Task: estimate the DFT-r2SCAN result for delafossite CuTaN2 [R-3m, No. 166].
Answer: net magnetic moment μ 0.00 μB per atom

Q: What does DFT-r2SCAN give for TcNi2B2 [Pnnm, No. 58] (remark: the magnetic order is undecided)?
A: The net magnetic moment μ is 0.05 μB per atom.

Q: What does r2SCAN+rVV10 give for BiGaO3 [Pm, No. 6]?
A: The net magnetic moment μ is 0.00 μB per atom.

Task: estimate the r2SCAN+U+rVV10 result for Co2MnO6 [Cmce, No. 64].
Answer: net magnetic moment μ 0.33 μB per atom

Task: estimate the DFT-r2SCAN result for Pd9Ni2Au [P4/mmm, No. 123] (P = 9 GPa).
Answer: net magnetic moment μ 0.38 μB per atom

Q: What does DFT-r2SCAN give for V3O4 [I-43m]?
A: The net magnetic moment μ is 0.00 μB per atom.

Q: What does r2SCAN+D4 give for C4H12Br4CuN2 [C2/c, No. 15] (P = 12 GPa)?
A: The net magnetic moment μ is 0.04 μB per atom.

Q: What does DFT-r2SCAN give for Y4BiS2 [Cmcm, No. 63]?
A: The net magnetic moment μ is 0.00 μB per atom.

Task: estimate the HSEsol result for MgBe2As2 [P-3m1, No. 164].
Answer: net magnetic moment μ 0.00 μB per atom

Q: What does DFT-r2SCAN give for Sr3Al2Sn4 [C2/m]?
A: The net magnetic moment μ is 0.00 μB per atom.

Q: What does r2SCAN+U give for KTl2NpBr6 [P21/c, No. 14]?
A: The net magnetic moment μ is 0.40 μB per atom.

Q: What does rVV10 give for VTe2 [P-3m1] (+1.2% shear strain between [1-100] and [0001])?
A: The net magnetic moment μ is 0.39 μB per atom.

Task: estimate the HSE12 result for RuCoAl [Cmcm, No. 63] ((001)-plane biaxial strain: -0.8%).
Answer: net magnetic moment μ 0.93 μB per atom

Q: What does DFT-r2SCAN give for Ti2CoRh2CuAl2 [P-4m2, No. 115]?
A: The net magnetic moment μ is 0.00 μB per atom.

Task: estimate the r2SCAN+U result for NiRhF4 [P-1].
Answer: net magnetic moment μ 0.00 μB per atom

Task: estimate the DFT-r2SCAN result for ErPt [Pnma].
Answer: net magnetic moment μ 1.46 μB per atom

Q: What does DFT-r2SCAN give for La2NdTe3 [P-62m, No. 189] (remark: 4f moments left out)?
A: The net magnetic moment μ is 0.44 μB per atom.

Q: What does DFT-r2SCAN give for Co3Ni3Cu2 [Pmn21, No. 31] (superlattice with a 2 + 2 repeat)?
A: The net magnetic moment μ is 0.91 μB per atom.

Q: What does DFT-r2SCAN give for Y4Co4Al [C2/m, No. 12]?
A: The net magnetic moment μ is 0.00 μB per atom.

Task: estimate the DFT-r2SCAN result for Mn2GaGe [P4/mmm, No. 123].
Answer: net magnetic moment μ 0.00 μB per atom

Task: estimate the DFT-r2SCAN result for SrZrP2 [R-3m, No. 166].
Answer: net magnetic moment μ 0.00 μB per atom

Task: estimate the DFT-r2SCAN result for Ba2AgRuO6 [Pmmn, No. 59].
Answer: net magnetic moment μ 0.00 μB per atom

Task: estimate the DFT-r2SCAN result for TiCuSn [P63mc, No. 186].
Answer: net magnetic moment μ 0.00 μB per atom

Q: What does r2SCAN+U give for Ni2TiO4 [Fd-3m, No. 227]?
A: The net magnetic moment μ is 0.57 μB per atom.

Task: estimate the DFT-r2SCAN result for WMo2O6 [P42/mnm].
Answer: net magnetic moment μ 0.00 μB per atom

Task: estimate the r2SCAN+U result for LiCrO2 [C2/c, No. 15].
Answer: net magnetic moment μ 0.00 μB per atom

Q: What does DFT-r2SCAN give for K3Ca2BiO6 [C2/m]?
A: The net magnetic moment μ is 0.00 μB per atom.

Q: What does DFT-r2SCAN give for LaPtNbO6 [F-43m]?
A: The net magnetic moment μ is 0.00 μB per atom.

Q: What does DFT-r2SCAN give for Li2Se2 [P-1]?
A: The net magnetic moment μ is 0.00 μB per atom.

Q: What does DFT-PBEsol give for MnCo2PdNi4 [Pmmm, No. 47]?
A: The net magnetic moment μ is 1.13 μB per atom.

Q: What does r2SCAN+D4 give for IOF3 [P212121, No. 19]?
A: The net magnetic moment μ is 0.00 μB per atom.

Q: What does DFT-r2SCAN give for ZrCoGe [P-62m, No. 189]?
A: The net magnetic moment μ is 0.00 μB per atom.